Simulation summary

Crystal, Symmetry, Functional, Lowest optical phonon frequency [cm-1], Frequency of the highest optical mode at the Γ point (LO–TO splitting included) [cm-1]
tetragonal In1 Na1 Se2, I-42d, r2SCAN+rVV10, 53, 253